Computed values

Calculations on P6/mmm LaCu2(0001) on I4/m Zr5Te4(110) with r2SCAN+rVV10 yield a work of separation of 1.49 J/m², a shortest distance across of 2.61 Å and a contact potential of 0.74 eV. With r2SCAN+rVV10, we obtain for Rh2TiTe3 in P21/m a calculated layer band gap of 0.00 eV.